Simulation summary

- monoclinic Sr2ScMoO6 (space group P21/c): r²SCAN+U shifted to the HSE06 gap RI (λ = 589 nm, ⊥ ab plane) 1.27, refractive index along the b axis at 589 nm 1.75, index of refraction along a at a wavelength of 589 nm 1.78
- PbLa2F8 (space group C2/m): r²SCAN shifted to the HSE06 gap refractive index for 589 nm light polarised at an angle of 37° to the a-axis 1.69, refractive index along the b axis at 589 nm 1.72, refractive index (589 nm, 15° from c) 1.72